DFT results

[r2SCAN] Al2In3Ga3N8 (space group P3m1): lowest optical phonon at the zone centre (negative if imaginary) = 47.12 cm⁻¹, mean lattice thermal conductivity at 300 K = 54.15 W/(m K), lattice thermal conductivity across the c axis at 300 K = 70.30 W/(m K), lattice thermal conductivity along the c axis at 300 K = 21.85 W/(m K), mean lattice thermal conductivity at 300 K with a single isotope of each element = 56.71 W/(m K)
[r²SCAN with HSE06 band edges] Ca3In2Si3O12 (space group Ia-3d), N replacing O, at the defect's most favorable μ limit: formation energy with Fermi level at valence band top (charge +2) = -0.27 eV, formation energy with Fermi level at valence band top (charge +1) = 1.01 eV, formation energy with Fermi level at valence band top (charge 0) = 2.91 eV, formation energy with Fermi level at valence band top (charge -1) = 5.89 eV
[r2SCAN] CuMg2O3 (space group C2/m), (001) surface, ending in Mg over O: tensile surface stress averaged over directions = 1.5 N/m
[r2SCAN] Ba4Pt3O9 (space group P1): energy above hull = 0.0 meV/atom, cohesive energy = 5.10 eV/atom, density = 8.32 g/cm³, formation energy with spin-orbit coupling = -1.937 eV/atom